Task: estimate the GW (G0W0 from PBE) result for lithium sulfide in Fm-3m, no. 225 (at the lattice parameters of Li2Se).
Answer: computed energy gap 5.2 eV

Q: What does DFT-r2SCAN give for MgZn2Sb2 in P-3m1, no. 164 (spin polarisation off)?
A: The density ρ is 5.65 g cm⁻³, the cohesive energy is 2.14 eV atom⁻¹ and the DOS(E_F) is 0.11 per eV per atom.

Task: estimate the DFT-PBE result for AlBi2FeO6 in R3, no. 146.
Answer: net magnetization 0.5 μB per atom

Q: What does r2SCAN+rVV10 give for ThMnSnN in P2_1/m, no. 11?
A: The largest local moment is 3.96 Bohr magnetons, the saturation magnetisation μ_0M_s is 0.00 T, the absolute value of the spin polarization at E_F is 0.0 % and the energetic preference for ferromagnetism over the lowest-lying alternative ordering is -32 meV per magnetic atom.

Task: estimate the DFT-r2SCAN result for Ni3InC in Pm-3m, no. 221.
Answer: density ρ 8.90 g cm⁻³, energy above the convex hull of competing phases 48 meV/atom, cohesive energy 4.84 eV atom⁻¹ and DOS(E_F) 0.42 per eV per atom

Q: What does r2SCAN+D4 give for C5H2NBrCl4 in P1, no. 1 (spin polarisation off)?
A: The E_f is 0.0 eV atom⁻¹.

Q: What does PET-OMat-S (machine-learned potential) give for TaSiGe2 in P-4m2, no. 115 (remark: doubtful: it relaxed to a cell whose proportions differ from the given one's by over 8%)?
A: The lowest Γ-point phonon frequency excluding acoustic modes (imaginary reported as negative) is 43.22 1/cm.

Task: estimate the DFT-r2SCAN result for barium zinc niobate in P-3m1, no. 164.
Answer: electron band mass 1.20 m₀